First-principles data

DFT-PBEsol gives Cl incorporated on the O sublattice (next to 1 Bi) in BiLa6O12 [R-3] (site fraction 1/24) a DOS within ~0.4 eV of E_F of 0.723 states/eV per atom.